| Formula | Symmetry | Case | Functional | Result |
|---|---|---|---|---|
| tetragonal Ti2GaSb3 | #115 | - | Meep, on r2SCAN | WGP extinction ratio at 365 nm 41.9 dB; pass-axis transmittance of the wire grid at 365 nm 63 % |
| orthorhombic Cu2GaSbS4 | #31 | - | r2SCAN shifted to the HSE06 gap | calculated E_onset − E_g 0.41 eV; photon energy hν at the 10 per micron onset of direct absorption 1.89 eV; linear absorption coefficient (direct transitions, 589 nm) 20 per μm; ideal solar cell efficiency for a 0.5 μm thick absorber with direct absorption only 20.7 % |
| orthorhombic NiCo3O8 | #36 | - | HSE06 hybrid DFT | calculated direct band gap 1.89 eV |
| post-perovskite CaSnO3 | - | electrons | HSE06+SOC | absolute Seebeck coefficient S(T = 300 K) at doping level N = 1e+18 cm⁻³ -357 μV K⁻¹; absolute Seebeck coefficient S(T = 300 K) at doping level N = 1e+19 cm⁻³ -172 μV K⁻¹; absolute Seebeck coefficient S(T = 300 K) at doping level N = 1e+20 cm⁻³ -49 μV K⁻¹ |